Calculated properties

## Pt2AgZn (space group R-3m)
DFT-r2SCAN results
mean Bader effective charge Q$_B$ of Pt: -0.40 e
mean Bader effective charge Q$_B$ of Ag: 0.18 e
mean Bader effective charge Q$_B$ of Zn: 0.63 e

## Ni2Ge (space group P-1)
DFT-r2SCAN results
mean Bader effective charge Q$_B$ of Ni: -0.09 e
mean Bader effective charge Q$_B$ of Ge: 0.19 e

## Mn$_2$CoAl (space group F$\bar{4}$3m)
DFT-r2SCAN results
mean Bader effective charge Q$_B$ of Mn: -0.13 e
mean Bader effective charge Q$_B$ of Co: -1.13 e
mean Bader effective charge Q$_B$ of Al: 1.40 e

## Pd2GeSi (space group Pmc21)
DFT-r2SCAN results
mean Bader effective charge Q$_B$ of Pd: -0.48 e
mean Bader effective charge Q$_B$ of Ge: 0.39 e
mean Bader effective charge Q$_B$ of Si: 0.57 e

## LaAuAs$_2$ (space group Pnma)
DFT-r2SCAN results
mean Bader effective charge Q$_B$ of La: 1.63 e
mean Bader effective charge Q$_B$ of Au: -0.30 e
mean Bader effective charge Q$_B$ of As: -0.66 e

## AuF$_2$ (space group Cmce)
r²SCAN+rVV10 results
mean Bader effective charge Q$_B$ of Au: 1.22 e
mean Bader effective charge Q$_B$ of F: -0.61 e

## rhombohedral LaAlO$_3$
DFT-r2SCAN results
mean Bader effective charge Q$_B$ of La: 2.15 e
mean Bader effective charge Q$_B$ of Al: 2.59 e
mean Bader effective charge Q$_B$ of O: -1.58 e

## trigonal CeCs₂F₆ (space group P3̄m1, trigonal)
DFT-r2SCAN results
mean Bader effective charge Q$_B$ of Cs: 0.93 e
mean Bader effective charge Q$_B$ of Ce: 2.60 e
mean Bader effective charge Q$_B$ of F: -0.74 e